Calculated properties

Within r2SCAN+rVV10 with HSE06 band edges, nitrogen on the oxygen site in TiSnO$_3$ (P2$_1$/m, No. 11) (2e site at (0.31, 0.25, 0.39), most favorable growth conditions for the defect) (remark: further charges may be stable) is found to have a defect formation energy ΔH$_D$,q (q = +2, E$_F$ = E$_V$) of 1.06 eV, a defect formation energy ΔH$_D$,q (q = +1, E$_F$ = E$_V$) of 1.30 eV and a defect formation energy ΔH$_D$,q (q = -1, E$_F$ = E$_V$) of 2.77 eV. P-type transport in MgCd$_2$Se$_2$S (Cmc2$_1$, No. 36) was studied in HSE06 + SOC, where its thermoelectric power (TEP) at 900 K with doping of 1e+18 per cubic centimetre equals 713 μV/K, its thermoelectric power (TEP) at 900 K with doping of 1e+19 per cubic centimetre equals 515 μV/K, its thermoelectric power (TEP) at 900 K with doping of 1e+20 per cubic centimetre equals 319 μV/K and its thermoelectric power (TEP) at 900 K with doping of 1e+21 per cubic centimetre equals 146 μV/K. InVO$_4$ (I4$_1$/a, No. 88) was studied in r2SCAN+D3(BJ), where its enthalpy of formation equals -2.26 eV atom⁻¹. BaRh$_2$Ga$_5$ (Immm, No. 71) was studied in r²SCAN, where its R(450 nm) equals 48 %, its R(550 nm) equals 57 %, its R(633 nm) equals 60 % and its R(650 nm) equals 61 %. C$_6$H$_6$N$_4$O$_2$ (P$\bar{1}$, No. 2) was studied in r2SCAN+rVV10, where its electron DOS mass m$_{de}$ equals 4.0 m0, its effective DOS N$_c$ (T = 300 K) equals 2e+20 per cm³, its gap to the next-higher conduction band equals 0.07 eV, its m$_h$* equals 7.3 m0, its effective hole mass for density of states calculations equals 9.6 m0 and its effective density of states in the valence band at room temperature equals 7.4e+20 per cm³. Mg$_4$Rh$_2$Bi$_5$ (P2/m, No. 10) was studied in r²SCAN, where its N_4d(E$_F$) of Rh in states/(eV·Rh atom) equals 0.46, its N_6s(E$_F$) of Bi in states/(eV·Bi atom) equals 0.028 and its N_6p(E$_F$) of Bi in states/(eV·Bi atom) equals 0.49. Within SCAN, BaAgAl2Si (Imm2) is found to have a near-Fermi-level density of states (DOS, window half-width ≈ 0.2 eV) of 0.246 states/eV per atom. WCo8 (I4/mmm) was studied in r²SCAN, where its W-site μ$_{spin}$ magnitude (incl. SOC) equals 0.35 μ_B and its total spin mag. moment incl. SO coupling equals 12.41 μB per formula unit. Within r²SCAN, AlTa(PO$_4$)$_2$(SO$_4$) (Cc, No. 9) (remark: signs depend on the cell's orientation) is found to have a linear EO (Pockels) coefficient r$_{62}$ of 0.75 pm/V, a linear EO (Pockels) coefficient r$_{51}$ of -0.33 pm/V, a linear EO (Pockels) coefficient r$_{53}$ of -0.19 pm/V and a linear EO (Pockels) coefficient r$_{31}$ of -0.04 pm/V. Within r²SCAN, BaPt$_2$Sb$_2$ (P4/nmm, No. 129) is found to have a CIELAB lightness of 74, a colour parameter a* of 3, a CIELAB b* of 10 and a chroma in the CIE L*a*b* colour space of 10. Within r²SCAN, HfAu2Zn (P63/mmc) is found to have a R(450 nm) of 48 %, a R(550 nm) of 44 %, a R(633 nm) of 41 % and a R(650 nm) of 40 %. Within HSE, bismuth on the hafnium site in glassy HfO$_2$ (mean of the individual site values) (remark: this method failed its lab check; a learned potential made the glass) is found to have a transition level (1−/1+) above E$_v$ of 1.65 eV and a transition level (1−/1+) below E$_c$ of 3.97 eV. CrMoSe$_2$S$_2$ (P$\bar{6}$m2, No. 187) was studied in r2SCAN+rVV10, where its main component V$_{zz}$ of the EFG tensor at Cr equals -3.89 ×10²¹ V/m², its EFG asymmetry parameter η at the Cr site equals 0.75, its magnitude of C$_Q$(Cr) equals 14.1 MHz, its highest nuclear quadrupole resonance frequency of chromium equals 7.69 MHz, its main component V$_{zz}$ of the EFG tensor at Mo equals -8.28 ×10²¹ V/m² and its EFG asymmetry parameter η at the Mo site equals 0.06. a SrCu$_2$Si$_2$(102) slab (I4/mmm, No. 139) was studied in r²SCAN, where its vacuum work function equals 3.16 eV. Within r²SCAN, V$_5$WSi$_2$ (P$\bar{4}$m2, No. 115) is found to have a CIELAB lightness of 81, a colour parameter a* of -1, a CIELAB b* of 0.00 and a chroma in the CIE L*a*b* colour space of 1. Within r²SCAN, Y$_2$FeIr$_3$P$_4$ (P$\bar{4}$m2, No. 115) is found to have a ⟨V$_{Bader}$⟩(Y) of 14.3 Å³, a ⟨V$_{Bader}$⟩(Fe) of 12.3 Å³, a ⟨V$_{Bader}$⟩(Ir) of 19.4 Å³ and a ⟨V$_{Bader}$⟩(P) of 15.1 Å³. CaFeIn4 (Pmma) was studied in r²SCAN, where its average volume per atom equals 23.2 Å³/atom. Within r2SCAN+rVV10 shifted to the HSE06 gap, Sn2SeI2 (R-3m) is found to have a static refractive index n(0) of 3.35, a high-frequency relative permittivity of 11.2, a RI at 589 nm of 4.43, a birefringence Δn at long wavelengths of 0.159, a birefringence value (Δn) at λ = 589 nm of 0.583 and an optical absorption edge at 1 μm⁻¹ (direct transitions only) of 1.65 eV. Within r2SCAN+rVV10, K$_3$Ag$_3$Nb$_2$S$_8$ (C2/c, No. 15) is found to have an average net Bader charge per K atom of 0.85 e, an average net Bader charge per Ag atom of 0.34 e, an average net Bader charge per Nb atom of 1.85 e and an average net Bader charge per S atom of -0.91 e. La4MgIn12 (Im-3m) was studied in r²SCAN, where its nearest-neighbour Mg–In distance equals 2.92 Å, its closest In–In contact distance equals 3.10 Å and its nearest-neighbour La–In distance equals 3.43 Å. Within r2SCAN with HSE06 band edges, nitrogen on the tellurium site in CuAlTeS (Cc, No. 9) (at the allowed chemical potentials that minimize its formation energy) is found to have a defect formation energy with E$_F$ halfway between the VBM and CBM of 2.02 eV. Sr2PdTiO6 (P21/c) was studied in r²SCAN, where its per-atom electron population of the occupied Pd(4d) states equals 7.8, its normalized first moment of the occupied Pd 4d projected density of states about the VBM equals -4.06 eV, its per-atom electron population of the occupied Ti(3d) states equals 2.0, its normalized first moment of the occupied Ti 3d projected density of states about the VBM equals -3.46 eV, its per-atom electron population of the occupied O(2p) states equals 5.0 and its normalized first moment of the occupied O 2p projected density of states about the VBM equals -2.45 eV. Within r²SCAN, the (100) surface of Cu2IrO5 (C2/c) (ending in O over Cu) is found to have a surface relaxation Δz of the outer O atoms (relative to the slab center, outward positive) of -0.13 Å. SrS(100) deposited on tetragonal GeO$_2$(100) was studied in r2SCAN+rVV10, where its work per unit area to separate the interface into two free surfaces equals 0.755 J/m², its shortest film–substrate distance equals 2.39 Å and its interfacial dipole energy equals -2.98 eV.